First-principles data

Formula & Space group & Method & V/N [Å^3/atom] \\
\hline
HfWOs & P4mm & DFT-r2SCAN & 16.7 \\